monoclinic Nd$_{2}$HgO$_{4}$ (space group C2/m) by r2SCAN+rVV10 => unit cell volume 461.7 Å³, number of formula units Z 4, volume per atom 16.49 Å³
tetragonal Ni$_{3}$Pt$_{5}$Si$_{4}$ (space group I-42m) by PET-OMat-S (machine-learned potential) => cell volume (Z = 2) 350.4 Å³
monoclinic AlTaCl$_{8}$ (space group P2) by LDA => unit cell volume 248.9 Å³, number of atoms in the cell 10
orthorhombic TiTaO$_{4}$ (space group Pnc2) by r2SCAN => unit cell volume (Z = 2) 135.2 Å³, volume per atom 11.27 Å³
ZrTiO4 (space group Cmmm) by WC => unit-cell volume (12 atoms) 138.6 Å³, volume per atom 11.55 Å³
monoclinic Ca$_{3}$Pd$_{4}$Si$_{2}$ (space group C2/m) by r2SCAN => cell volume (18 atoms) 365.0 Å³
Heusler FeCo2Ge (space group Fm-3m) by PET-OMat-S (machine-learned potential) => unit cell volume 188.7 Å³, number of atoms in the cell 16
trigonal Pt$_{2}$O (space group P-3m1) by r2SCAN => unit cell volume 40.30 Å³, number of formula units Z 1, volume per atom 13.43 Å³
orthorhombic ZrGe$_{2}$O$_{6}$ (space group C222) by PBEsol => cell volume V (Z = 2) 348.3 Å³, volume per atom 19.35 Å³
FeCuPdNi (space group Pmm2) by MACE-MPA-0 (machine-learned potential) => unit cell volume (Z = 3) 153.4 Å³
tetragonal Ru$_{7}$Pt (space group P4/mmm) by r2SCAN => volume of the unit cell (8 atoms) 110.3 Å³
hexagonal GeNb$_{3}$O$_{6}$ (space group P6$_{3}$/mcm) by r2SCAN => cell volume V 265.2 Å³, number of formula units Z 2, volume per atom 13.26 Å³
Ge2Si2C (space group R3m) by PBEsol => unit cell volume (hexagonal axes, Z = 6) 501.9 Å³
cubic MgHg$_{3}$Te$_{4}$ (space group P-43m) by SG4 => cell volume 273.8 Å³, number of formula units Z 1, volume per atom 34.23 Å³
trigonal KAl$_{3}$SnP$_{4}$ (space group P3m1) by r2SCAN+rVV10 => volume of the conventional unit cell (9 atoms) 207.3 Å³
rhombohedral Mg$_{3}$Nb$_{2}$ (space group R-3m) by HSE06 => volume of the conventional unit cell (hexagonal axes, Z = 3) 297.3 Å³, volume per atom 19.82 Å³